Computed values

[PET-MAD-S 1.6 (machine-learned potential)] lanthanum lead hafnium oxide La2PbHfO6 [No. 148]: volume of the unit cell (hexagonal axes, Z = 3) = 484.2 Å³